DFT results

Task: estimate the HSE06 with spin–orbit coupling result for CaCuScTe$_3$ in P2$_1$/m.
Answer: n$_i$ at 600 K 4.9e+16 per cm³ and n$_i$ at 900 K 9.2e+17 per cm³

Task: estimate the r2SCAN with spin–orbit coupling result for CdGa$_4$Sb$_4$S in R3m (remark: The undoped crystal's own electrons and holes change the coefficient by 10 μV/K or more up to 10¹⁸ per cm³ at 600 K and up to 10¹⁹ at 900 K, and the second set's often at heavier doping and lower temperature too. Those values, of which some even have their sign reversed, hang on the gap, and on giving electrons and holes the same relaxation time. r2SCAN usually makes a gap too narrow. HSE06 gives these bands a gap of 0.55 eV).
Answer: n$_i$ at 300 K 1.2e+16 per cm³, n$_i$ at 600 K 4e+17 per cm³ and n$_i$ at 900 K 2e+18 per cm³

Task: estimate the HSE06 with spin–orbit coupling result for WMoSe4 in P-6m2.
Answer: n$_i$ at 600 K 4.7e+14 per cm³ and n$_i$ at 900 K 6.2e+16 per cm³

Q: What does r2SCAN with spin–orbit coupling give for Li$_7$Sn$_2$ in Cmmm (remark: The undoped crystal's own electrons and holes change the coefficient by 10 μV/K or more up to 10²⁰ per cm³ at 300 K, up to 10²¹ at 600 K and up to 10²¹ at 900 K, and the second set's often at heavier doping and lower temperature too. Those values, of which some even have their sign reversed, hang on the overlap, and on giving electrons and holes the same relaxation time. r2SCAN can close a real gap. HSE06 gives these bands no gap)?
A: The n$_i$ at 300 K is 1.4e+21 per cm³, the n$_i$ at 600 K is 1.4e+21 per cm³ and the n$_i$ at 900 K is 1.5e+21 per cm³.

Task: estimate the r2SCAN with spin–orbit coupling result for Be$_2$SnSiAs$_4$ in I$\bar{4}$ (remark: The undoped crystal's own electrons and holes change the coefficient by 10 μV/K or more up to 10¹⁸ per cm³ at 900 K, and the second set's often at heavier doping and lower temperature too. Those values hang on the gap, and on giving electrons and holes the same relaxation time. r2SCAN usually makes a gap too narrow. HSE06 gives these bands a gap of 1.20 eV).
Answer: n$_i$ at 600 K 4.6e+15 per cm³ and n$_i$ at 900 K 1.7e+17 per cm³

Q: What does r2SCAN with spin–orbit coupling give for TaAs in I41md (remark: The undoped crystal's own electrons and holes change the coefficient by 10 μV/K or more up to 10²⁰ per cm³ at 300 K, up to 10²⁰ at 600 K and up to 10²¹ at 900 K, and the second set's often at heavier doping and lower temperature too. Those values, of which some even have their sign reversed, hang on the overlap, and on giving electrons and holes the same relaxation time. r2SCAN can close a real gap. HSE06 gives these bands no gap)?
A: The n$_i$ at 300 K is 3.5e+19 per cm³, the n$_i$ at 600 K is 1.1e+20 per cm³ and the n$_i$ at 900 K is 2.2e+20 per cm³.

Q: What does HSE06 with spin–orbit coupling give for Be$_2$SnGeAs$_4$ in I$\bar{4}$?
A: The n$_i$ at 600 K is 2.9e+14 per cm³ and the n$_i$ at 900 K is 3.2e+16 per cm³.

Q: What does HSE06 with spin–orbit coupling give for KPd$_2$O$_3$ in R$\bar{3}$m?
A: The n$_i$ at 900 K is 2.2e+16 per cm³.

Q: What does r2SCAN with spin–orbit coupling give for ScPt$_2$Si in Cmcm (remark: The undoped crystal's own electrons and holes change the coefficient by 10 μV/K or more up to 10²¹ per cm³ at 300 K, up to 10²¹ at 600 K and up to 10²¹ at 900 K, and the second set's often at heavier doping and lower temperature too. Those values hang on the overlap, and on giving electrons and holes the same relaxation time)?
A: The n$_i$ at 300 K is 5.6e+21 per cm³, the n$_i$ at 600 K is 5.6e+21 per cm³ and the n$_i$ at 900 K is 5.6e+21 per cm³.

Task: estimate the r2SCAN with spin–orbit coupling result for HgBeTe2 in I-42d.
Answer: n$_i$ at 600 K 4.4e+14 per cm³ and n$_i$ at 900 K 4.7e+16 per cm³

Task: estimate the r2SCAN with spin–orbit coupling result for CaCu4As2 in R-3m (remark: The undoped crystal's own electrons and holes change the coefficient by 10 μV/K or more up to 10²¹ per cm³ at 300 K, up to 10²¹ at 600 K and up to 10²¹ at 900 K, and the second set's often at heavier doping and lower temperature too. Those values, of which some even have their sign reversed, hang on the overlap, and on giving electrons and holes the same relaxation time. r2SCAN can close a real gap. HSE06 gives these bands no gap).
Answer: n$_i$ at 300 K 1.6e+21 per cm³, n$_i$ at 600 K 1.6e+21 per cm³ and n$_i$ at 900 K 1.7e+21 per cm³

Task: estimate the HSE06 with spin–orbit coupling result for hexagonal Laves phase HfAl$_2$.
Answer: n$_i$ at 300 K 4.2e+20 per cm³, n$_i$ at 600 K 5.7e+20 per cm³ and n$_i$ at 900 K 7.6e+20 per cm³